Sr3Mg2Ag2As4 (P-3m1) was studied in BEEF-vdW (remark: doubtful: the gap is so narrow that the bands may be crossed or inverted), where its calculated minimum direct band gap equals 0.033 eV.
La2Rh5InB2 (P4/mbm) was studied in DFT (r2SCAN), where its (ρλ)_max (worst transport axis) equals 22.1 ×10⁻¹⁶ Ω m².
zircon (ZrSiO4) was studied in PBE0, where its calculated band gap equals 7.27 eV. In experiments on it, the band gap is 6.5 eV (body-centred tetragonal, approximate experimental value).
Cu4ZnIn (F-43m) was studied in DFT (r2SCAN), where its interband part of Im ε(ω) at a photon energy of 0.5 eV equals 105, its interband part of Im ε(ω) at a photon energy of 0.75 eV equals 19, its interband part of Im ε(ω) at a photon energy of 1 eV equals 6.7, its interband part of Im ε(ω) at a photon energy of 1.25 eV equals 4.3, its interband part of Im ε(ω) at a photon energy of 1.5 eV equals 13 and its interband part of Im ε(ω) at a photon energy of 2 eV equals 15.
FeGe2F6 (P-1) (-1% biaxial strain parallel to (001)) was studied in r2SCAN+rVV10, where its longest Fe–neighbour distance in the first coordination sphere equals 2.083 Å.
Gd2BiO2 (I4/mmm) (-1% biaxial strain in the (001) plane) was studied in CHGNet 0.3.0 (machine-learned potential), where its minimum optical phonon frequency ω_min at the Γ point (imaginary modes negative) equals 43.01 1/cm.
Zr2MnRu (Fm-3m) was studied in r2SCAN + spin-orbit coupling, where its net spin magnetization equals 0.36 T.
Within HISS, WC-type zirconium monosulfide (+1% biaxial strain parallel to (10-10)) is found to have a minimum optical phonon frequency ω_min at the Γ point (imaginary modes negative) of 316.9 1/cm.
Ge2Te3 (P-1) was studied in r2SCAN+rVV10 with the gap of HSE06, with independent particles, where its 365 nm k value of the film equals 1.41 and its n_film(365 nm) equals 3.11.
Within r2SCAN+rVV10, BaGa2Te4 (Cccm) is found to have a V/N of 34.9 Å3/atom.
Within Boltzmann equation in the hybrid HSE06, ZnNiSi2O6 (C2/c) (remark: without scattering by spins) is found to have a ratio of largest to smallest principal lattice thermal conductivity at 300 K from the phonon Boltzmann equation at the HSE06 level of 2.15, a HSE06 Boltzmann-transport lattice thermal conductivity κ_l along the poorest-conducting direction at 300 K of 4.14 W m⁻¹ K⁻¹ and a directionally averaged HSE06 κ_L at 300 K of 5.78 W m⁻¹ K⁻¹.
aluminum tantalate (I41/a) (evaluated at temperature T = 300 K) was studied in DFT (r2SCAN), where its frequency ω at which the normalized cumulative κ_L of 100 nm grains reaches 50% equals 99 1/cm and its frequency ω at which the normalized cumulative κ_L of 100 nm grains reaches 90% equals 412 1/cm.